We ran rev-vdW-DF2 on rhombohedral Hf3 Nb1 S8 in R$\bar{3}$m and found that its average volume per atom is 21.7 Å³ per atom.